compound & theory & solution energy of copper [eV] \\
\hline
6 nm of TaC with Σ5(210) boundaries lined with Cl & PBE with saddles & 0.483 \\